With DFT (r2SCAN), we obtain for CsPaPuO6 in Imma, orthorhombic an energy separation to the next valence band of the same spin of 0.01 eV. Calculations on ordered Cd0.2Zn0.8Se in R3m, rhombohedral ((0001) biaxial strain, ε = -1.5%) with DFT (r2SCAN) (remark: without LO-TO splitting) yield a highest-frequency Γ mode without LO–TO splitting of 244 1/cm. With r2SCAN+rVV10, we obtain for CsMnThS3 in Cmcm, orthorhombic an average partial charge on cesium by Bader partitioning of 0.82 e, an average partial charge on manganese by Bader partitioning of 0.93 e, an average partial charge on thorium by Bader partitioning of 2.19 e and an average partial charge on sulfur by Bader partitioning of -1.31 e. With DFT (r2SCAN), we obtain for Sc3ZrAl8 in P3m1 a bare Drude plasma energy of 3.01 eV, a smallest principal Drude plasma energy ħω_p of 2.64 eV, a lowest plasmon energy of 15.39 eV, a solar energy absorption of an opaque layer of 41 %, a daylight transmittance of a 10 nm film of 18 % and a hyperbolic window width of 0.00 eV. With PET-OMat-S (machine-learned potential), we obtain for ScGe2SbTe5 in Cm, monoclinic a lowest Γ-point phonon frequency excluding acoustic modes (imaginary reported as negative) of -45.21 1/cm. With r2SCAN+rVV10, we obtain for C5H3CoN8NaO2 in C2/c, monoclinic an average partial charge on sodium by Bader partitioning of 0.89 e, an average partial charge on cobalt by Bader partitioning of 1.33 e, an average partial charge on carbon by Bader partitioning of 0.80 e, an average partial charge on oxygen by Bader partitioning of -1.28 e, an average partial charge on nitrogen by Bader partitioning of -0.50 e and an average partial charge on hydrogen by Bader partitioning of 0.12 e. Calculations on MgCd2Sc6Al3 in C2/m with DFT (PBEsol) yield a formation enthalpy of -0.36 eV/atom. Calculations on the (100) surface of LaIr2Si in Cmcm (ending in LaIr2Si over LaIr2Si) with DFT (r2SCAN) yield a La surface-atom displacement along the outward normal, referenced to the slab center of -0.07 Å and a Si surface-atom displacement along the outward normal, referenced to the slab center of 0.10 Å.